formula & symmetry & theory & result \\
\hline
AgCo3Pd2Se8 & R3m, #160 & r²SCAN & per-atom electron population of the occupied Se(4p) states 4.4; DOS-weighted average of E − EF over occupied Se 4p states -3.79 eV \\
SrNiBi3 & Pmn21 & r2SCAN+rVV10 & per-atom electron population of the occupied Ni(3d) states 9.0; DOS-weighted average of E − EF over occupied Ni 3d states -1.96 eV; per-atom electron population of the occupied Bi(6s) states 1.9; DOS-weighted average of E − EF over occupied Bi 6s states -11.11 eV; per-atom electron population of the occupied Bi(6p) states 3.6; DOS-weighted average of E − EF over occupied Bi 6p states -2.87 eV \\
Ba2Pd2In & Fdd2, #43 & r²SCAN & per-atom electron population of the occupied Ba(5p) states 6.0; DOS-weighted average of E − EF over occupied Ba 5p states -13.95 eV; per-atom electron population of the occupied Pd(4d) states 9.6; DOS-weighted average of E − EF over occupied Pd 4d states -2.68 eV; per-atom electron population of the occupied In(5s) states 1.5; DOS-weighted average of E − EF over occupied In 5s states -5.51 eV \\
Ti7Al & Fm-3m, #225 & r²SCAN & per-atom electron population of the occupied Ti(3d) states 2.9; DOS-weighted average of E − EF over occupied Ti 3d states -1.19 eV; per-atom electron population of the occupied Al(3p) states 2.8; DOS-weighted average of E − EF over occupied Al 3p states -2.38 eV \\
Th6TcIn2 & P-62m, #189 & r²SCAN & per-atom electron population of the occupied In(5s) states 1.1; DOS-weighted average of E − EF over occupied In 5s states -5.53 eV; per-atom electron population of the occupied In(5p) states 2.0; DOS-weighted average of E − EF over occupied In 5p states -1.69 eV \\
La6RuRh2Ir & R3, #146 & r²SCAN & per-atom electron population of the occupied La(5d) states 2.0; DOS-weighted average of E − EF over occupied La 5d states -2.03 eV; per-atom electron population of the occupied La(4f) states 0.2; DOS-weighted average of E − EF over occupied La 4f states -1.95 eV; per-atom electron population of the occupied Ru(4d) states 7.5; DOS-weighted average of E − EF over occupied Ru 4d states -1.78 eV \\
SrFe2C2 & I4/mmm & r²SCAN & per-atom electron population of the occupied Fe(3d) states 6.8; DOS-weighted average of E − EF over occupied Fe 3d states -2.73 eV; per-atom electron population of the occupied C(2p) states 3.5; DOS-weighted average of E − EF over occupied C 2p states -4.49 eV \\
YZrNi2P2 & P63/mmc, #194 & r²SCAN & per-atom electron population of the occupied P(3p) states 3.9; DOS-weighted average of E − EF over occupied P 3p states -4.23 eV \\
MnRhTiS4 & Cm, #8 & r²SCAN & per-atom electron population of the occupied S(3p) states 4.6; DOS-weighted average of E − EF over occupied S 3p states -4.44 eV \\
K2TcOCl5 & Pnma, #62 & r2SCAN+rVV10 & per-atom electron population of the occupied K(3p) states 6.0; normalized first moment of the occupied K 3p projected density of states about the VBM -12.52 eV; per-atom electron population of the occupied Tc(4d) states 5.0; normalized first moment of the occupied Tc 4d projected density of states about the VBM -3.95 eV; per-atom electron population of the occupied O(2p) states 4.3; normalized first moment of the occupied O 2p projected density of states about the VBM -5.49 eV \\
MnRhAs2 & P-3m1 & r²SCAN & per-atom electron population of the occupied As(4p) states 3.7; DOS-weighted average of E − EF over occupied As 4p states -3.86 eV \\
La4ZnSi3 & Pmm2, #25 & r²SCAN & per-atom electron population of the occupied La(5d) states 2.3; DOS-weighted average of E − EF over occupied La 5d states -1.70 eV; per-atom electron population of the occupied La(4f) states 0.1; DOS-weighted average of E − EF over occupied La 4f states -1.41 eV; per-atom electron population of the occupied Zn(3d) states 9.9; DOS-weighted average of E − EF over occupied Zn 3d states -7.17 eV \\
Ca5Ta4O15 & P-3c1, #165 & r²SCAN & per-atom electron population of the occupied Ta(5d) states 2.4; normalized first moment of the occupied Ta 5d projected density of states about the VBM -3.23 eV; per-atom electron population of the occupied O(2p) states 5.1; normalized first moment of the occupied O 2p projected density of states about the VBM -1.79 eV \\
SmAuGe & P63mc & r²SCAN & per-atom electron population of the occupied Ge(4p) states 3.2; DOS-weighted average of E − EF over occupied Ge 4p states -3.20 eV \\
Sr2Pb2DyCu3O8 & P4/mmm, #123 & r2SCAN+U & per-atom electron population of the occupied Cu(3d) states 9.3; normalized first moment of the occupied Cu 3d projected density of states about the VBM -3.56 eV; per-atom electron population of the occupied O(2p) states 5.1; normalized first moment of the occupied O 2p projected density of states about the VBM -2.89 eV \\
TlMnZrTe3 & Cmcm, #63 & r2SCAN+rVV10 & per-atom electron population of the occupied Tl(6s) states 1.9; DOS-weighted average of E − EF over occupied Tl 6s states -5.70 eV; per-atom electron population of the occupied Tl(6p) states 1.1; per-atom electron population of the occupied Mn(3d) states 5.5; DOS-weighted average of E − EF over occupied Mn 3d states -3.45 eV; per-atom electron population of the occupied Zr(4d) states 3.0 \\
La5MgIr3O16 & P-1, #2 & r²SCAN & per-atom electron population of the occupied O(2p) states 4.8; normalized first moment of the occupied O 2p projected density of states about the VBM -3.46 eV \\
Hf4CuInC2 & P-6m2 & r²SCAN & per-atom electron population of the occupied In(5p) states 2.3; DOS-weighted average of E − EF over occupied In 5p states -2.67 eV; per-atom electron population of the occupied C(2p) states 3.3; DOS-weighted average of E − EF over occupied C 2p states -3.61 eV \\
Ce2Ir3Si5 & Ibam & r²SCAN & per-atom electron population of the occupied Si(3p) states 2.7; DOS-weighted average of E − EF over occupied Si 3p states -4.03 eV \\
PbNb(PO4)2 & C2/m, #12 & r²SCAN & per-atom electron population of the occupied P(3p) states 1.0; normalized first moment of the occupied P 3p projected density of states about the VBM -7.91 eV; per-atom electron population of the occupied O(2p) states 5.0; normalized first moment of the occupied O 2p projected density of states about the VBM -5.71 eV \\
C12H14CoN4O4S2 & P-1, #2 & r2SCAN+rVV10 & per-atom electron population of the occupied N(2p) states 3.0; normalized first moment of the occupied N 2p projected density of states about the VBM -5.43 eV; per-atom electron population of the occupied H(1s) states 0.5; normalized first moment of the occupied H 1s projected density of states about the VBM -7.27 eV; per-atom electron population of the occupied S(3p) states 4.3; normalized first moment of the occupied S 3p projected density of states about the VBM -2.47 eV \\
LaPtGa4 & Cmcm, #63 & r²SCAN & per-atom electron population of the occupied Ga(4s) states 1.1; DOS-weighted average of E − EF over occupied Ga 4s states -6.34 eV; per-atom electron population of the occupied Ga(4p) states 1.9; DOS-weighted average of E − EF over occupied Ga 4p states -3.42 eV \\
MnSc2CrO6 & P21/c, #14 & r2SCAN+U & per-atom electron population of the occupied Cr(3d) states 4.1; normalized first moment of the occupied Cr 3d projected density of states about the VBM -2.35 eV; per-atom electron population of the occupied Mn(3d) states 4.9; normalized first moment of the occupied Mn 3d projected density of states about the VBM -3.86 eV; per-atom electron population of the occupied Sc(3d) states 1.2; normalized first moment of the occupied Sc 3d projected density of states about the VBM -3.72 eV \\
Fe4SnP12 & Im-3, #204 & r²SCAN & per-atom electron population of the occupied Fe(3d) states 7.0; DOS-weighted average of E − EF over occupied Fe 3d states -1.79 eV; per-atom electron population of the occupied Sn(5s) states 1.8; DOS-weighted average of E − EF over occupied Sn 5s states -6.09 eV; per-atom electron population of the occupied Sn(5p) states 1.8; per-atom electron population of the occupied P(3p) states 3.4 \\